DFT results

r2SCAN+rVV10 run on Mn2SbSe6Tl3 in C2/m, No. 12 finished: net magnetic moment = 0.68 μB/atom
r2SCAN meta-GGA run on Cu2FeHf in Pmmn, No. 59 finished: net magnetic moment = 0.45 μB/atom